DFT results

rVV10 run on I (iodine) (P2/c), -2% equibiaxial strain in (001) finished: lowest zone-center optical phonon frequency (negative if imaginary) = 25.34 cm^-1
DFT (r2SCAN) run on CuPdRhZr (Pmmm) finished: lowest zone-center optical phonon frequency (negative if imaginary) = 140.1 cm^-1